Simulation summary

r²SCAN gives tetragonal MgPd7As2 in #139 a superconducting critical temperature T_c at μ* = 0.10 of 0.00 K and a superconducting critical temperature T_c at μ* = 0.16 of 0.00 K.
r2SCAN with HSE06 band edges gives interstitial H in ZnTiF6 in R-3 a zero-phonon transition energy for hole capture by the q = 0 defect of 5.39 eV, a Franck-Condon shift d_FC for capture of a hole by a center of charge 0 of 0.71 eV, an average phonon energy ⟨ħω⟩ for hole trapping at a defect of charge 0 of 72 meV, a lower bound on the Huang–Rhys factor S for hole capture in charge state 0 of 9.9, a classical activation barrier to radiationless hole capture at a centre of charge 0 of 7.72 eV and an emission peak energy for radiative hole capture in charge state 0 of 4.68 eV.